Computed values

With PET-OMat-S (machine-learned potential), we obtain for AgGa5 (I4/mcm) a formation energy of 0.03 eV per atom. Calculations on BaCa2Zn2CdIn (R-3m) (2 + 2 superlattice) with rev-vdW-DF2 (remark: doubtful: it includes the strain energy of another functional's geometry) yield a formation energy of -0.30 eV per atom. Calculations on MnSbSe4 (C2/m) with r2SCAN+rVV10 yield a formation energy of -0.42 eV per atom. With r2SCAN+rVV10, we obtain for rhombohedral Hg₇S₂Se₃Te₂ (No. 160) a formation energy of -0.19 eV per atom. Calculations on tetragonal SrCa₄O₅ (No. 87) with SCAN yield a formation energy of -3.17 eV per atom. With r²SCAN, we obtain for Pd8CuSb2 (Immm) a formation energy of -0.33 eV per atom. Calculations on tetragonal ThCr₂Ge₂ (No. 139) with GGA-PBEsol yield a formation energy of -0.36 eV per atom. Calculations on trigonal LiIrTeO₆ (No. 163) with r²SCAN yield a formation energy of -1.12 eV per atom. With HSE, we obtain for tetragonal AlGa₂ (No. 139) a formation energy of 0.07 eV per atom. Calculations on orthorhombic RbNa₂H₃ (No. 71) with MACE-MPA-0 (machine-learned potential) yield a formation energy of -0.23 eV per atom. Calculations on AuCu3-type YbIn₃ with LAK yield a formation energy of -0.43 eV per atom. Calculations on orthorhombic Sr₂Ga₃ (No. 43) with r²SCAN yield a formation energy of -0.46 eV per atom.